DFT results

intermetallic Mg$_{5}$AuZn$_{4}$ (space group P4/mmm) | r2SCAN | unit cell volume (10 atoms) 173.9 Å³